Simulation summary

Calculations on chalcopyrite MgSnAs₂ with strained cells' levels (r²SCAN, without spin-orbit coupling) yield a CBM deformation potential E_def of 4.3 eV.